First-principles data

According to r2SCAN+rVV10, Bi3SbTe2 in P-3m1 has a bulk elastic modulus of 35 GPa. According to r2SCAN meta-GGA, monoclinic CaMg5S6 in C2/m, #12 (temp. 300 K) has a heat-carrier mean free path (median) of 22 nm, a median vg (heat carriers) of 3.8 km s⁻¹ and a median heat-carrier lifetime of 4.8 ps.